When MgTa2Ru3 (P4/mmm) is calculated with r2SCAN, the bare plasma frequency ωpl is 2.44 eV, the RMS Fermi velocity is 4.75 ×10⁵ m/s, the λ × ρ0 is 45.8 ×10⁻¹⁶ Ω m², the lowest free-carrier plasma energy is 1.08 eV, the largest principal plasma frequency is 2.89 eV and the ρ × λ (best axis) is 33.1 ×10⁻¹⁶ Ω m². When Ni5Ga (C2/m) is calculated with r2SCAN, the bare plasma frequency ωpl is 5.21 eV, the RMS Fermi velocity is 3.60 ×10⁵ m/s, the λ × ρ0 is 8.42 ×10⁻¹⁶ Ω m², the lowest free-carrier plasma energy is 4.91 eV, the largest principal plasma frequency is 5.49 eV and the ρ × λ (best axis) is 7.84 ×10⁻¹⁶ Ω m². We ran r2SCAN on Sc5Ga (Cmmm) and found that its bare plasma frequency ωpl is 1.41 eV, its RMS Fermi velocity is 1.83 ×10⁵ m/s, its λ × ρ0 is 49.8 ×10⁻¹⁶ Ω m², its lowest free-carrier plasma energy is 1.20 eV, its largest principal plasma frequency is 1.52 eV and its ρ × λ (best axis) is 43.4 ×10⁻¹⁶ Ω m². When HfTi5 (Immm) is calculated with r2SCAN, the bare plasma frequency ωpl is 2.39 eV, the RMS Fermi velocity is 2.44 ×10⁵ m/s, the λ × ρ0 is 23.6 ×10⁻¹⁶ Ω m², the lowest free-carrier plasma energy is 2.27 eV, the largest principal plasma frequency is 2.61 eV and the ρ × λ (best axis) is 21.1 ×10⁻¹⁶ Ω m². When IrCu3Zn (P21/m) is calculated with r2SCAN, the bare plasma frequency ωpl is 4.52 eV, the RMS Fermi velocity is 5.02 ×10⁵ m/s, the λ × ρ0 is 12.7 ×10⁻¹⁶ Ω m², the lowest free-carrier plasma energy is 4.29 eV, the largest principal plasma frequency is 4.80 eV and the ρ × λ (best axis) is 11.7 ×10⁻¹⁶ Ω m². We ran r2SCAN on MnPt5Zn6 (Cmmm) and found that its bare plasma frequency ωpl is 4.72 eV, its RMS Fermi velocity is 6.94 ×10⁵ m/s, its λ × ρ0 is 16.4 ×10⁻¹⁶ Ω m², its lowest free-carrier plasma energy is 3.58 eV, its largest principal plasma frequency is 5.61 eV and its ρ × λ (best axis) is 12.2 ×10⁻¹⁶ Ω m². When Zr4Ta3 (P6/mmm) is calculated with r2SCAN, the bare plasma frequency ωpl is 3.49 eV, the RMS Fermi velocity is 2.81 ×10⁵ m/s, the λ × ρ0 is 12.0 ×10⁻¹⁶ Ω m², the lowest free-carrier plasma energy is 3.20 eV, the largest principal plasma frequency is 3.63 eV and the ρ × λ (best axis) is 11.6 ×10⁻¹⁶ Ω m². When Y5Ru3 (C2/m) is calculated with r2SCAN, the bare plasma frequency ωpl is 2.03 eV, the RMS Fermi velocity is 2.51 ×10⁵ m/s, the λ × ρ0 is 33.1 ×10⁻¹⁶ Ω m², the lowest free-carrier plasma energy is 1.56 eV, the largest principal plasma frequency is 2.42 eV and the ρ × λ (best axis) is 23.7 ×10⁻¹⁶ Ω m².